Simulation summary

r2SCAN gives Ce$_{3}$MnGaS$_{7}$ (P6$_{3}$) a centre of gravity of the occupied Ga 4s states with respect to the top of the valence band of -8.63 eV, a Ga 4p electron count per atom (filled states) of 1.6, a S 3p electron count per atom (filled states) of 4.7 and a centre of gravity of the occupied S 3p states with respect to the top of the valence band of -3.23 eV.

r²SCAN+rVV10 gives vacancy-ordered double perovskite Rb$_{2}$TeCl$_{6}$ a centre of gravity of the occupied Cl 3p states with respect to the top of the valence band of -2.23 eV.

r²SCAN+rVV10 predicts that Rb$_{2}$KLaCl$_{6}$ (P2$_{1}$/c) has a centre of gravity of the occupied La 4f states with respect to the top of the valence band of -0.37 eV, a Cl 3p electron count per atom (filled states) of 5.6 and a centre of gravity of the occupied Cl 3p states with respect to the top of the valence band of -0.61 eV.

r²SCAN+rVV10 predicts that AuPaI$_{6}$ (P$\bar{1}$) has a centre of gravity of the occupied I 5p states with respect to the top of the valence band of -1.84 eV.

r²SCAN+U+rVV10 predicts that InCrBr$_{3}$ (P2$_{1}$/c) has a centre of gravity of the occupied Br 4p states with respect to the top of the valence band of -3.14 eV.

r²SCAN+rVV10 gives Tl3Er2TmS6 (C2/m) a centre of gravity of the occupied S 3p states with respect to the top of the valence band of -2.69 eV.

r²SCAN+rVV10 predicts that K$_{3}$Bi$_{2}$InS$_{6}$ (C2/m) has a centre of gravity of the occupied In 5s states with respect to the top of the valence band of -5.67 eV, an In 5p electron count per atom (filled states) of 1.6, a S 3p electron count per atom (filled states) of 4.9 and a centre of gravity of the occupied S 3p states with respect to the top of the valence band of -1.80 eV.

r²SCAN+rVV10 gives UHSe$_{2}$ (R3m) a centre of gravity of the occupied Se 4p states with respect to the top of the valence band of -2.09 eV.

r²SCAN+rVV10 predicts that RbCuUTe$_{3}$ (Cmcm) has a centre of gravity of the occupied U 5f states with respect to the top of the valence band of -0.51 eV, a Te 5s electron count per atom (filled states) of 1.7, a centre of gravity of the occupied Te 5s states with respect to the top of the valence band of -10.61 eV, a Te 5p electron count per atom (filled states) of 4.6 and a centre of gravity of the occupied Te 5p states with respect to the top of the valence band of -2.20 eV.